[r2SCAN+U] Ba4FePu3O12 (barium iron plutonium oxide) in #2: enthalpy of formation = -3.12 eV/atom
[PET-MAD-S 1.6+D3(BJ) (machine-learned potential)] Mg2HgZnS4 (magnesium mercury zinc sulfide) in #156: enthalpy of formation = -1.17 eV/atom